r²SCAN predicts that CoRhGe2 [Pmn21] has a density of 9.00 g/cm³, an energy above competing phases of 38 meV/atom, a cohesive energy of 4.78 eV/atom and a states at Fermi level of 0.29 per eV per atom.
r²SCAN+rVV10 gives Lu3Au3Bi2Sb2 [I213] a density of 12.36 g/cm³, an energy above competing phases of 77 meV/atom and a cohesive energy of 4.30 eV/atom.
r²SCAN+rVV10 gives BaMnC [P4/nmm] a density of 5.54 g/cm³, an energy above competing phases of 55 meV/atom, a cohesive energy of 4.50 eV/atom and a states at Fermi level of 0.30 per eV per atom.
r²SCAN predicts that CaZr2O4 [Cmcm] has a density of 5.38 g/cm³, an energy above competing phases of 162 meV/atom, a cohesive energy of 6.78 eV/atom and a states at Fermi level of 0.31 per eV per atom.
r²SCAN gives Ti4InC3 [P63/mmc] a density of 5.65 g/cm³, an energy above competing phases of 1 meV/atom, a cohesive energy of 6.41 eV/atom and a states at Fermi level of 0.26 per eV per atom.
r²SCAN+D3(BJ) gives ordered Ba0.5Ca0.5I0.25Br1.75 [Cm] a density of 3.700 g/cm³, a mean distance to the nearest neighbour of 2.986 Å, a lattice constant a of 12.79 Å, a lattice constant b of 9.106 Å, a lattice constant c of 10.25 Å and a β of the conventional cell of 128.5 °.
GGA-PBEsol gives ScTiOsAu [P4/nmm] a density of 12.07 g/cm³, an energy above competing phases of 196 meV/atom and a states at Fermi level of 0.91 per eV per atom.
r²SCAN+rVV10 predicts that glassy Sb5Te22S73 (at.%) (remark: a learned potential made the glass) has a density of 3.344 g/cm³, a Young's modulus of 14.161 GPa, a mean coordination of 2.147, a mean bond length of 2.322 Å and a formation energy of 0.092 eV/atom.